First-principles data

orthorhombic YInTe2 (#59) / r²SCAN+rVV10 / mean Bader charge on yttrium atoms: 1.83 e / mean Bader charge on indium atoms: 0.54 e / mean Bader charge on tellurium atoms: -1.18 e
monoclinic PdAuZn6 (#12) / r2SCAN meta-GGA / mean Bader charge on palladium atoms: -0.56 e / mean Bader charge on gold atoms: -0.79 e / mean Bader charge on zinc atoms: 0.23 e
orthorhombic ordered Ta1.5Nb0.5Ru (#65) / r2SCAN meta-GGA / mean Bader charge on tantalum atoms: 0.83 e / mean Bader charge on niobium atoms: 0.14 e / mean Bader charge on ruthenium atoms: -1.32 e
monoclinic Ba4GdTc3O12 (#12) / r2SCAN meta-GGA / mean Bader charge on barium atoms: 1.62 e / mean Bader charge on gadolinium atoms: 2.11 e / mean Bader charge on technetium atoms: 2.07 e / mean Bader charge on oxygen atoms: -1.23 e